r²SCAN predicts that rhombohedral ordered Hg0.5Cd0.5Te (R3m) has a density of 6.68 g/cm³, an energy above competing phases of 4 meV/atom and a cohesive energy of 1.90 eV/atom. r²SCAN+rVV10 predicts that triclinic C17H14CoN2O4 (P-1) has a field gradient Vzz (Co) of -6.72 ×10²¹ V/m², a field gradient's asymmetry (Co) of 0.32, a quadrupole coupling size (Co) of 68.2 MHz and a highest NQR line (Co) of 14.5 MHz. r²SCAN+rVV10 gives orthorhombic barium cadmium neptunium sulfide Ba2CdNpS5 (Cmc21) an other spins edge below the valence band top of 0.34 eV and an other spins edge above the conduction band bottom of 0.79 eV. r²SCAN gives tetragonal ordered RhIn0.5Al0.5 (P4/mmm) (remark: metallic, and in good metals electrons carry most of the heat) a bulk over shear modulus of 2.27, a longitudinal sound speed of 5.56 km/s, a transverse sound speed of 2.93 km/s, a mean sound speed of 3.27 km/s, a Debye temperature of 396 K and a minimum lattice thermal conductivity of 1.1 W/(m K).